Calculated properties

Task: estimate the r2SCAN result for triclinic Ba6Co25S27 (P-1, No. 2).
Answer: conduction-band effective mass 7.50 m_0